r2SCAN meta-GGA predicts that KAlBi (space group Pbcm) has a conventional cell volume of 2466 Å³ and a number of atoms in the cell of 72.